{"formula": "Sr2La2NaLiS2Se4", "sg": "Amm2", "xc": "r²SCAN", "unit cell volume [Å³]": 645.5, "number of formula units Z": 2, "volume per atom [Å³]": 26.90}